Calculated properties

formula; symmetry; functional; calculated VBM–CBM gap [eV]
orthorhombic ReIr3Al5; Cmmm, No. 65; DFT (r2SCAN); 0.00